Computed values

| compound | space group | method | cell volume [Å³] | number of atoms in the cell |
|---|---|---|---|---|
| LiGe2Te3 | Pnma | r²SCAN+rVV10 | 640.8 | 24 |